Calculated properties

According to r2SCAN, BeCd2ZnS4 (R3m) (+2.4% uniaxial strain along [11-20]) has a minimum optical phonon frequency ω_min at the Γ point (imaginary modes negative) of 32.00 1/cm, an ε∞ (isotropic average) of 5.375 and a directionally averaged long-wavelength refractive index of 2.318.
According to HSE06, MoRb2I2Br4 (C2/m, monoclinic) has a maximum absolute local magnetic moment on Mo (atomic-sphere integration) of 1.50 Bohr magnetons.
At the HSE06 level, Sr3La2PuTe6 (C2/m) shows a theoretical band gap of 0.00 eV.
At the r2SCAN level, filled skutterudite Ru4CeSb12 shows a main component Vzz of the EFG tensor at Ce of 0.00 ×10²¹ V/m², a main component Vzz of the EFG tensor at Ru of 5.72 ×10²¹ V/m², a Ru-site field-gradient asymmetry parameter of 0.00, an unsigned quadrupole coupling constant (QCC) of Ru of 63.6 MHz, a frequency of the uppermost Ru NQR line of 19.1 MHz and a main component Vzz of the EFG tensor at Sb of -19.0 ×10²¹ V/m².
According to GW (G₀W₀@HSE06), Zn2GeSiN4 (P2_1, monoclinic) has a theoretical band gap of 4.74 eV.
At the r2SCAN+rVV10 level, the VH2(110)/HfSiO4(100) interface shows a smallest cross-interface atomic separation of 1.94 Å and an interface dipole potential step ΔV of -0.25 eV.
At the r2SCAN+rVV10 level, Cr4Se5S3 (Cm, monoclinic) shows a bulk elastic modulus of 48 GPa.
At the r2SCAN with HSE06 band edges level, a Ge_P center in Ba3Si4P6 (P2_1/m, monoclinic) (2e (0.1, 0.25, 0.41), under optimal growth conditions for forming this defect) shows a formation energy E_f of the defect with charge +1 for a Fermi level at the top of the valence band of 0.92 eV, a formation energy E_f of the defect with charge 0 for a Fermi level at the top of the valence band of 0.96 eV and a formation energy E_f of the defect with charge -1 for a Fermi level at the top of the valence band of 1.67 eV.
According to r2SCAN+rVV10, the ZrB2(10-11)/NbAs(001) interface has a smallest cross-interface atomic separation of 2.16 Å.
According to r2SCAN, Al3Na4Si3O12 (P-43n, cubic) has an unsigned quadrupole coupling constant (QCC) of O of 3.62 MHz and a frequency of the uppermost O NQR line of 1.07 MHz.
According to HSE06, ZnSb2O4 (Pbcn) has a theoretical band gap of 3.39 eV.
At the WC level, Al3Pt2W2Ti (P4mm, tetragonal) (remark: doubtful: it includes the strain energy of another functional's geometry) shows an E_form of -0.41 eV per atom.
At the GFN1-xTB (tight binding) level, laitakarite (Bi4Se3) (R-3m, rhombohedral) (uniaxial strain ε = -2.4% along [0001]) shows a strain energy Es of 1.768 meV/atom and a uniaxial stress (tension positive) of -0.869 GPa.
According to r2SCAN+rVV10, the Li2O(111)/Sr2Sn(100) interface has an ideal work of separation of 0.594 J/m2, a smallest cross-interface atomic separation of 2.47 Å and an interface dipole potential step ΔV of -1.47 eV.
According to r2SCAN+rVV10 shifted to the HSE06 gap, CsNaPtSb2 (Cmcm) has a theoretical absorption onset energy minus bandgap of 0.44 eV, an optical absorption edge at 10 μm⁻¹ (direct transitions only) of 1.58 eV, an absorption coefficient at 589 nm from direct transitions of 48 per μm and a photovoltaic efficiency limit of a 0.5 μm film from direct optical transitions of 21.9 %.
According to LDA, BiInNa2I6 (R3, rhombohedral) (+0.5% isotropic strain within the (0001) plane) (remark: doubtful) has an effective mass of electrons of 0.61 m_e.